Compound; Symmetry; Functional; Total magnetic moment per formula unit [μB]
rhombohedral copper titanium nitride (CuTi32N28); R32, No. 155; r2SCAN meta-GGA; 0.00